DFT results

Y2FeIrSi2 [P-4m2] | r²SCAN | elastic stiffness C11: 212 GPa | elastic stiffness C12: 59.9 GPa | elastic stiffness C13: 71.4 GPa | elastic stiffness C33: 144 GPa | elastic stiffness C44: 61.8 GPa | elastic stiffness C66: 104 GPa
orthorhombic MoIr2 [Pnma] | r²SCAN | elastic stiffness C44: 195 GPa | elastic stiffness C55: 194 GPa | elastic stiffness C66: 203 GPa
tetragonal CaLa2Ag2 [P4/mbm] | r²SCAN (remark: elastically unstable) | elastic stiffness C11: 43.1 GPa | elastic stiffness C12: 45.5 GPa | elastic stiffness C13: 36.0 GPa | elastic stiffness C33: 48.5 GPa | elastic stiffness C44: 14.4 GPa | elastic stiffness C66: 8.2 GPa
CuInGa2 [Cmcm] | r²SCAN | elastic stiffness C44: 15.0 GPa | elastic stiffness C55: 19.5 GPa | elastic stiffness C66: 3.3 GPa
CrRh6Al [P4/mmm] | r²SCAN | elastic stiffness C11: 434 GPa | elastic stiffness C12: 104 GPa | elastic stiffness C13: 180 GPa | elastic stiffness C33: 344 GPa | elastic stiffness C44: 174 GPa | elastic stiffness C66: 68.0 GPa
orthorhombic Sc3RuPt2Ge3 [Amm2] | r²SCAN | elastic stiffness C44: 87.9 GPa | elastic stiffness C55: 78.4 GPa | elastic stiffness C66: 78.6 GPa
orthorhombic Y2AlSn2 [Immm] | r²SCAN | elastic stiffness C11: 118 GPa | elastic stiffness C12: 53.6 GPa | elastic stiffness C13: 41.4 GPa | elastic stiffness C22: 99.5 GPa | elastic stiffness C23: 42.4 GPa | elastic stiffness C33: 144 GPa
monoclinic SrCaTi2Ge2O10 [P21] | r²SCAN | elastic stiffness C44: 32.8 GPa | elastic stiffness C55: 77.9 GPa | elastic stiffness C66: 55.3 GPa | elastic stiffness C15: 47.9 GPa | elastic stiffness C25: 11.4 GPa | elastic stiffness C35: 5.4 GPa
orthorhombic AgCrSnS4 [Imma] | r²SCAN | elastic stiffness C44: 41.5 GPa | elastic stiffness C55: 40.0 GPa | elastic stiffness C66: 19.7 GPa
cubic Cu2CoO4 [Fd-3m] | r²SCAN+U | elastic stiffness C11: 245 GPa | elastic stiffness C12: 155 GPa | elastic stiffness C44: 85.8 GPa
Ti4GeSi3 [P21/m] | r²SCAN | elastic stiffness C46: 2.9 GPa
orthorhombic Tb2Ru3Ge5 [Ibam] | r²SCAN | elastic stiffness C11: 270 GPa | elastic stiffness C12: 99.0 GPa | elastic stiffness C13: 80.4 GPa | elastic stiffness C22: 270 GPa | elastic stiffness C23: 101 GPa | elastic stiffness C33: 239 GPa